First-principles data

According to r2SCAN meta-GGA, Ba2InF8 (#12) has a conduction-band effective mass of 6.40 m_e.
According to HSE06 hybrid DFT, KBa2BiO5 (#71) (biaxial ε_∥ = -0.5%, (010) plane) has a conduction-band effective mass of 0.67 m_e.
At the r²SCAN+rVV10 level, Tl2TeOF4 (Cmcm) shows a conduction-band effective mass of 0.57 m_e.
At the HSE12s level, LiZrPtGa (#216) shows a conduction-band effective mass of 1.37 m_e.
According to HSE06 hybrid DFT, Sn2GeZnO4 (Pm) has a conduction-band effective mass of 0.34 m_e.
At the r2SCAN meta-GGA level, TiGeO4 (#141) shows a conduction-band effective mass of 3.17 m_e.
At the r²SCAN+rVV10 level, RbLaSe2 (R-3m) shows a conduction-band effective mass of 0.65 m_e.
According to r²SCAN+rVV10, CaMgBr4 (#10) has a conduction-band effective mass of 0.40 m_e.
According to r2SCAN meta-GGA, ordered MgSe0.5S0.5 (#26) (1/1 superlattice) has a conduction-band effective mass of 0.25 m_e.
According to r2SCAN meta-GGA, CuHgH2F6 (P21/c) has a conduction-band effective mass of 10.00 m_e.
At the r²SCAN+rVV10 level, IrSF (#156) shows a conduction-band effective mass of 1.80 m_e.
According to DFT (PBEsol), TlHCl2 (#166) has a conduction-band effective mass of 0.61 m_e.